VWS2Se2 (P-3m1); r2SCAN+D3(BJ); unit cell volume 227.7 Å³; number of formula units Z 2
PtNiGe2 (Pmc21, #26); N12; conventional cell volume 115.5 Å³; number of atoms in the cell 8
BeSrCaFeO6 (F-43m); DFT (r2SCAN); volume of the conventional unit cell 496.1 Å³; number of atoms in the cell 40
WAs2 (I4/mmm, #139); rev-vdW-DF2; volume of the unit cell 112.2 Å³; number of formula units Z 2
MoP (P-6m2); SCAN+rVV10; unit cell volume 28.53 Å³; number of atoms in the cell 2; volume per atom 14.26 Å³
Cs2MgNp2S6 (C2/m, #12); r2SCAN+rVV10; unit cell volume (22 atoms) 664.0 Å³
SrMgPtGa2 (Imm2); DFT (r2SCAN); conventional cell volume 213.6 Å³; number of formula units Z 2
Li7Zn10Al3 (R3, #146); DFT (r2SCAN); unit cell volume (hexagonal axes, Z = 3) 843.0 Å³
CaLaAuGa (F-43m, #216); hybrid DFT (HSE06); unit-cell volume (Z = 4) 414.9 Å³
Ta5Ge3 (P63/mcm); PET-OMat-S (machine-learned potential); conventional cell volume 270.7 Å³; number of formula units Z 2
Sr2Pd2Au2As2BiSb (Imma, #74); HSEsol; unit cell volume (Z = 4) 906.6 Å³; volume per atom 22.66 Å³
OsIrSiP7 (P1, #1); DFT (r2SCAN); unit cell volume 476.4 Å³; number of atoms in the cell 30; volume per atom 15.88 Å³